Calculated properties

Compound, Symmetry, Theory, "Product of λ and the phonons' mean square energy in r2SCAN, with any correction for spin-orbit coupling [meV²]", "Logarithmic mean energy of the phonons that couple in r2SCAN, with any correction for spin-orbit coupling [meV]"
BiO2Zr2, I4/mmm, "Eliashberg theory (on r2SCAN's linear response, with PBEsol's spin-orbit correction)", 366, 20.7
CHf2Pb, P63/mmc, "Eliashberg theory (on r2SCAN's linear response, with PBEsol's spin-orbit correction)", 317, 15.2